Simulation summary

At the PET-MAD-S 1.6 (machine-learned potential) level, Y₂CuPd (Fm-3m, No. 225) shows a cell volume (16 atoms) of 337.5 Å³.
According to PBEsol, SnSi₆C (Pm, No. 6) has a cell volume of 146.4 Å³, a number of atoms in the cell of 8 and a volume per atom of 18.30 Å³.
According to r2SCAN, Na₆CoBr₈ (Fm-3m, No. 225) has a cell volume of 1634 Å³ and a number of formula units Z of 4.
At the r2SCAN level, MnFeCo₂Ni₄ (Pmm2, No. 25) shows a cell volume (8 atoms) of 88.98 Å³ and a volume per atom of 11.12 Å³.